DFT results

rhombohedral BiScTe3 (R3m, no. 160) / r²SCAN+rVV10 / unit cell volume (hexagonal axes, 15 atoms) 486.0 Å³ / volume per atom 32.40 Å³
monoclinic CaPb2Sn3Se6 (C2/m, no. 12) / r²SCAN+rVV10 / unit cell volume 662.2 Å³ / number of atoms in the cell 24
hexagonal NbReS2Se2 (P-6m2, no. 187) / rev-vdW-DF2 / unit cell volume 115.3 Å³ / number of formula units Z 1
orthorhombic SrHN (Pnma, no. 62) / PET-MAD-S 1.6 (machine-learned potential) / unit cell volume 166.0 Å³ / number of atoms in the cell 12